Simulation summary

Ba2Au4InBi3 (P-4m2)
functional: r2SCAN+rVV10
states at Fermi level with spin-orbit coupling: 0.35 per eV per atom

amorphous Si14As11Te75
functional: r2SCAN+rVV10
remark: a learned potential made the glass
density: 5.088 g/cm³
Young's modulus: 18.402 GPa
mean coordination: 2.454
mean bond length: 2.646 Å
formation energy: 0.070 eV/atom

Te₀.₃₉S₀.₃₂Si₀.₂₉ glass
functional: r2SCAN+rVV10
remark: a learned potential made the glass
harmonic heat capacity (100 K): 0.204 J/(g K)
harmonic heat capacity (150 K): 0.253 J/(g K)
harmonic heat capacity (200 K): 0.285 J/(g K)
harmonic heat capacity (250 K): 0.307 J/(g K)
harmonic heat capacity (300 K): 0.321 J/(g K)
harmonic heat capacity (400 K): 0.339 J/(g K)

CaMg2N2 (P-3m1), Al on Mg's site, in the growth that favours it most
functional: r2SCAN with HSE06 band edges
formation energy with Fermi level in mid gap: -0.12 eV

YHfP₂ (R3̄m)
functional: DFT-r2SCAN
unscreened plasma energy of free electrons: 5.26 eV
least unscreened plasma energy over polarisations: 5.14 eV
lowest plasmon: 18.08 eV
sunlight absorbed by an opaque piece: 53 %
daylight through a 10 nm film: 48 %
width of hyperbolic range: 0.00 eV

La₂Co₅Zn₅ (Pmmm)
functional: DFT-r2SCAN
resistivity times mean free path along worst axis: 35.1 ×10⁻¹⁶ Ω m²

SmInSnBr₆ (P312)
functional: r2SCAN+rVV10
electron mass (in the ab plane): 2.5 m_e
electron mass (along c): 1.5 m_e

Fe₃Ni₅ (Cmmm)
functional: DFT-r2SCAN
density of states within about 0.4 eV of the Fermi level: 0.634 states/eV per atom
spin polarisation near the Fermi level: -57.55 %
largest spin moment on one atom: 3.107 μB